HSE06 hybrid DFT predicts that Li on Sr's site in tetragonal SrZrO3 [I4/mcm] (remark: further charges may be stable; The perfect crystal gains by a distortion that a defect or a carrier set off in another calculation, so it is probably unstable at 0 K, and these numbers are for the undistorted form) has an ε(-/+) − Ev of 0.95 eV and an Ec − ε(-/+) of 4.28 eV.
HSE06 hybrid DFT predicts that Ge on In's site next to N on O's site in bixbyite In2O3 [Ia-3] (remark: the host may rearrange around Ge_In–N_O(+5); Ge_In–N_O(+5) may not be converged) has an ε(3+/5+) − Ev of 0.52 eV and an Ec − ε(3+/5+) of 2.08 eV.
HSE06 hybrid DFT predicts that F on O's site in amorphous MgAl2O4 (mean over sites) (remark: this method failed its lab check; a learned potential made the glass) has an ε(-/0) − Ev of 4.32 eV and an Ec − ε(-/0) of 0.85 eV.
r2SCAN with HSE06 band edges gives Nb on Hf's site in K2HfH6 [P-62m] an ε(0/+) − Ev of 3.79 eV, an Ec − ε(0/+) of 1.09 eV, an ε(-/0) − Ev of 4.15 eV and an Ec − ε(-/0) of 0.73 eV.